Calculated properties

Formula  Space group  Theory  Net magnetic moment [μB per formula unit]
Bi3AmS6  P21/m  r²SCAN+rVV10  6.0
Fe2Cs7Cl11  C2/m, #12  r²SCAN+U+rVV10  0.00
tetragonal MnRh2Sb  -  r2SCAN  4.47
WCaN2  I-42d, #122  r2SCAN  0.00